Calculated properties

Within r²SCAN, BaGe2P2 (space group P42mc) is found to have a bulk over shear modulus of 1.55, a longitudinal sound speed of 4.68 km/s, a transverse sound speed of 2.76 km/s, a mean sound speed of 3.05 km/s, a Debye temperature of 311 K and a minimum lattice thermal conductivity of 0.66 W/(m K).
Within r²SCAN, K2UO2S2 (space group C2/m) is found to have a mean Bader charge (K) of 0.85 e, a mean Bader charge (U) of 2.65 e, a mean Bader charge (O) of -1.03 e and a mean Bader charge (S) of -1.15 e.
Within r2SCAN+rVV10 shifted to the HSE06 gap, YLiRb2Cl6 (space group Fm-3m) is found to have an onset of direct absorption at 10 per μm of 6.72 eV, a direct absorption at 589 nm of 0.00 per μm and an efficiency of an ideal solar cell 0.5 μm thick by direct absorption of 0.0 %.
Electrons in Bi12SiO20 (space group I23) was studied in r2SCAN + SOC, where its Seebeck coefficient at 600 K (doping 1e+18 per cm³) equals -632 μV/K, its Seebeck coefficient at 600 K (doping 1e+19 per cm³) equals -434 μV/K, its Seebeck coefficient at 600 K (doping 1e+20 per cm³) equals -241 μV/K and its Seebeck coefficient at 600 K (doping 1e+21 per cm³) equals -79 μV/K.